1L-PtS2/1L-MoSTe was studied in HSE06 with r2SCAN's spin-orbit shift, where its calculated lower sheet's gap equals 1.490 eV and its calculated upper sheet's gap equals 2.621 eV. Within DFT (r2SCAN), In9Ni4Gd11 [No. 65] is found to have a magnetisation of 0.46 T and a spin polarisation at Fermi level of 14 %. Within hybrid DFT (HSE06), U6O11 [Cm] is found to have a sizes of the largest moments within atomic spheres (U) of 2.04 μB. 1L PdSe2 in contact with V (110) was studied in r2SCAN+rVV10 (remark: the sheet didn't stay whole), where its unrelaxed work of separation equals 5.349 J/m², its spacing equals 2.026 Å, its work function of the contact equals 5.008 eV and its change of vacuum level on adding the sheet equals 0.168 eV. Within DFT (r2SCAN), CsCuF6 [R-3] is found to have a volume of 16.4 Å³/atom. Within DFT (r2SCAN), half-Heusler BiNiY (ε_biax = -1% in the (001) plane) is found to have a volume of 22.0 Å³/atom. C22H24CuN6O10 [No. 2] was studied in hybrid DFT (HSE06), where its sizes of the largest moments within atomic spheres (Cu) equals 0.75 μB. Within r2SCAN with HSE06 band edges, Al on the Mg site (Al_Mg) in MgS [No. 160] (3a site at x = 0, y = 0, z = 0.22, growth conditions giving the lowest defect formation energy) (remark: further charges may be stable) is found to have a formation energy with Fermi level at valence band top (charge +1) of -2.76 eV and a formation energy with Fermi level at valence band top (charge -1) of 5.82 eV. ScHfC2N5 [No. 5] was studied in HSE06+D3, where its formation energy equals -0.93 eV/atom. Within hybrid DFT (HSE06), Ge2H12B2N2 [P21/c] (at 4 GPa) is found to have a calculated smallest direct gap of 4.569 eV. ordered Mg0.5Zn0.5Se [No. 122] was studied in r2SCAN+rVV10, where its rms displacement along one axis at 298 K (Mg) equals 0.119 Å, its rms displacement along one axis at 298 K (Zn) equals 0.118 Å and its rms displacement along one axis at 298 K (Se) equals 0.106 Å. Within r2SCAN with HSE06 band edges, MgAu deposited on GaAs (100) (remark: this method failed its lab check) is found to have an electron barrier of 0.59 eV and a hole barrier of 0.63 eV.